Simulation summary

## trigonal BaAg2Se2 [#164]
r2SCAN + SOC results
remark: The undoped crystal's own electrons and holes change the coefficient by 10 μV/K or more up to 10¹⁸ per cm³ at 900 K, and the second set's often at heavier doping and lower temperature too. Those values hang on the gap, and on giving electrons and holes the same relaxation time. r2SCAN usually makes a gap too narrow. HSE06 gives these bands a gap of 1.50 eV
thermopower S (undoped, T = 600 K): -597 μV K⁻¹
thermopower S (undoped, T = 900 K): -394 μV K⁻¹

## monoclinic ZnAu2F8 [#14], Au_Zn + Zn_Au antisite pair, charge: 0
r²SCAN results
site-exchange energy for two neighboring atoms: 2.19 eV

## tetragonal BaSrNi4V4O16 [#120]
r2SCAN+U shifted to the HSE06 gap results
RI (long-wavelength limit): 2.12
ε_∞: 4.50
index of refraction at 589 nm: 2.19
optical anisotropy Δn in the long-wavelength limit: 0.035
refractive-index anisotropy at 589 nm: 0.038
Abbe number V_d: 23

## Ba2SbBr [R-3m]
HSE06 results
calculated E_g^dir: 1.689 eV
VRH shear modulus G: 11.77 GPa
E_Hill: 29.82 GPa
elastic constant C11: 42.78 GPa
elastic constant C12: 15.32 GPa
elastic constant C13: 14.15 GPa

## tetragonal ScTaPt6 [#123]
r²SCAN results
total magnetic moment per atom: 0.00 μ_B/atom

## rhombohedral Mg4PdPt2 [#166]
r²SCAN results
ρλ figure of merit along the worst transport axis: 16.5 ×10⁻¹⁶ Ω m²

## SrBe2N2 [I4/mcm], interstitial Sr, in the growth that favours it most
r2SCAN with HSE06 band edges results
formation energy (E_F = E_g/2): 3.91 eV

## orthorhombic C2H8B2F6LiNO [#63]
r2SCAN+rVV10 results
max. phonon frequency: 3726 1/cm
frequency of the uppermost LO branch as q → 0: 3726 1/cm
mean phonon frequency: 979 1/cm
Debye temp. (from avg. phonon frequency): 1878 K
max. phononic bandgap width: 1390 1/cm
ZPVE: 182.1 meV per atom